## DyK$_{2}$SbTe$_{4}$ (P2/m, monoclinic)
r2SCAN+rVV10 results
remark: 4f levels left out
calculated minimum direct band gap: 1.54 eV
calculated energy gap including spin-orbit interaction: 1.37 eV
calculated spin-orbit-corrected direct band-gap energy: 1.37 eV